DFT results

chromium boride Cr<sub>3</sub>B<sub>4</sub> in Immm / r2SCAN meta-GGA / volume of the conventional unit cell 114.9 Å³ / number of atoms in the cell 14
silver tungsten oxide Ag<sub>4</sub>WO<sub>5</sub> in I4/m / PET-OMat-S (machine-learned potential) / unit cell volume (20 atoms) 295.4 Å³
In(OH)<sub>3</sub> in R-3 / r2SCAN meta-GGA / conventional cell volume (hexagonal axes, 84 atoms) 759.4 Å³
Ta<sub>2</sub>GaAl intermetallic in C2 / HISS / volume of the conventional unit cell (8 atoms) 130.0 Å³ / volume per atom 16.25 Å³